Simulation summary

compound  space group  theory  remark  result
Ba13CaAcBi7In6O42  R3, No. 146  r²SCANh  -  unit cell volume (hexagonal axes) 3209 Å³; number of atoms in the cell 210; volume per atom 15.28 Å³
K3MnIn3Br8  R-3m  r²SCAN+U+rVV10  -  cell volume V (hexagonal axes) 1637 Å³; number of atoms in the cell 45
TiTaN  Pmn2_1, No. 31  GGA-PBEsol  -  unit cell volume 74.94 Å³; number of atoms in the cell 6
Pd2CdCu3  P4/mmm  GGA-PBEsol  -  unit-cell volume (Z = 1) 82.23 Å³
Y2CuGa8  P4/mmm, No. 123  PET-MAD-S 1.6 (machine-learned potential)  -  unit-cell volume 202.8 Å³; number of formula units Z 1
sulfur(IV) oxide  P1, No. 1  HSE06+D3  doubtful: two programs disagree under rVV10  cell volume 118.5 Å³; number of formula units Z 2
molybdenum  -  GGA-PBE  -  volume of the unit cell (2 atoms) 31.82 Å³
σ-Ta2Al  P4_2/mnm, No. 136  B3LYP  -  unit-cell volume 521.7 Å³; number of atoms in the cell 30
TmWO4Cl  P-1, No. 2  HSE  -  conventional cell volume (Z = 2) 238.6 Å³
Zr2TaNb6Pb  P4/mmm, No. 123  GGA-PBEsol  -  unit cell volume (Z = 1) 190.0 Å³
Nb4C2PS2  R3m, No. 160  r²SCAN+rVV10  -  volume of the conventional unit cell (hexagonal axes, 27 atoms) 403.6 Å³; volume per atom 14.95 Å³
defect chalcopyrite CdGa2S4  I-4  GGA-PBEsol  -  volume of the conventional unit cell (Z = 2) 310.5 Å³
beta-disodium disulfide  -  r²SCAN  -  conventional cell volume (Z = 2) 175.8 Å³
RbHf2N3  P-3m1, No. 164  GGA-PBEsol  -  cell volume (Z = 1) 84.96 Å³
CaLaIrCu  P3m1, No. 156  optPBE-vdW  -  cell volume V (4 atoms) 99.96 Å³
metallic rhodium  -  CHGNet 0.3.0 (machine-learned potential)  -  unit cell volume 56.95 Å³; number of atoms in the cell 4; volume per atom 14.24 Å³